Calculated properties

formula  space group  theory  result
niobium telluride (Nb₂Te)  No. 129  DFT-r2SCAN  unscreened plasma frequency ω_p from the r²SCAN functional 2.35 eV; electrical resistivity of a square nanowire 8 nm wide at 300 K (r2SCAN) 164.2 uOhm cm; phonon-limited resistivity at 77 K from the Ziman formula (r2SCAN) 31.79 uOhm cm; temperature coefficient of the phonon-limited resistivity at 300 K in r2SCAN 0.35 % per K; Drude relaxation time at 300 K (r2SCAN) 5.0 fs; ratio of the largest to the smallest principal resistivity 3.99
MgCu2-type SrAl2  Fd-3m  DFT-r2SCAN  unscreened plasma frequency ω_p from the r²SCAN functional 5.35 eV; electrical resistivity of a square nanowire 8 nm wide at 300 K (r2SCAN) 36.3 uOhm cm; phonon-limited resistivity at 77 K from the Ziman formula (r2SCAN) 2.20 uOhm cm; temperature coefficient of the phonon-limited resistivity at 300 K in r2SCAN 0.374 % per K; Drude relaxation time at 300 K (r2SCAN) 9.7 fs; ρ_max/ρ_min over crystal directions in r2SCAN 1
platinum cadmium phosphide (Pt₅CdP)  No. 123  DFT-r2SCAN  unscreened plasma frequency ω_p from the r²SCAN functional 4.39 eV; electrical resistivity of a square nanowire 8 nm wide at 300 K (r2SCAN) 33.0 uOhm cm; phonon-limited resistivity at 77 K from the Ziman formula (r2SCAN) 2.97 uOhm cm; temperature coefficient of the phonon-limited resistivity at 300 K in r2SCAN 0.35 % per K; Drude relaxation time at 300 K (r2SCAN) 16.5 fs; ratio of the largest to the smallest principal resistivity 1.19
hafnium copper antimonide (Hf₂CuSb₃)  No. 115  DFT-r2SCAN  unscreened plasma frequency ω_p from the r²SCAN functional 3.94 eV; electrical resistivity of a square nanowire 8 nm wide at 300 K (r2SCAN) 52.1 uOhm cm; phonon-limited resistivity at 77 K from the Ziman formula (r2SCAN) 8.68 uOhm cm; temperature coefficient of the phonon-limited resistivity at 300 K in r2SCAN 0.35 % per K; Drude relaxation time at 300 K (r2SCAN) 7.1 fs; ratio of the largest to the smallest principal resistivity 4.01
YHg₃ intermetallic  No. 194  DFT-r2SCAN  unscreened plasma frequency ω_p from the r²SCAN functional 5.18 eV; electrical resistivity of a square nanowire 8 nm wide at 300 K (r2SCAN) 41.6 uOhm cm; phonon-limited resistivity at 77 K from the Ziman formula (r2SCAN) 6.07 uOhm cm; temperature coefficient of the phonon-limited resistivity at 300 K in r2SCAN 0.34 % per K; Drude relaxation time at 300 K (r2SCAN) 6.8 fs; ρ_max/ρ_min over crystal directions in r2SCAN 1.03
D019 Ti3Ga  P63/mmc  DFT-r2SCAN  unscreened plasma frequency ω_p from the r²SCAN functional 2.50 eV; electrical resistivity of a square nanowire 8 nm wide at 300 K (r2SCAN) 40.0 uOhm cm; phonon-limited resistivity at 77 K from the Ziman formula (r2SCAN) 5.64 uOhm cm; temperature coefficient of the phonon-limited resistivity at 300 K in r2SCAN 0.38 % per K; Drude relaxation time at 300 K (r2SCAN) 15.2 fs; ratio of the largest to the smallest principal resistivity 2.89
tungsten digermanide (WGe₂)  No. 139  DFT-r2SCAN  unscreened plasma frequency ω_p from the r²SCAN functional 2.84 eV; electrical resistivity of a square nanowire 8 nm wide at 300 K (r2SCAN) 36.1 uOhm cm; phonon-limited resistivity at 77 K from the Ziman formula (r2SCAN) 3.99 uOhm cm; temperature coefficient of the phonon-limited resistivity at 300 K in r2SCAN 0.366 % per K; Drude relaxation time at 300 K (r2SCAN) 21.9 fs; ρ_max/ρ_min over crystal directions in r2SCAN 1.62
HfGeTe  P4/nmm  DFT-r2SCAN  unscreened plasma frequency ω_p from the r²SCAN functional 2.80 eV; electrical resistivity of a square nanowire 8 nm wide at 300 K (r2SCAN) 70.5 uOhm cm; phonon-limited resistivity at 77 K from the Ziman formula (r2SCAN) 4.41 uOhm cm; temperature coefficient of the phonon-limited resistivity at 300 K in r2SCAN 0.36 % per K; Drude relaxation time at 300 K (r2SCAN) 22.7 fs; ρ_max/ρ_min over crystal directions in r2SCAN 5.63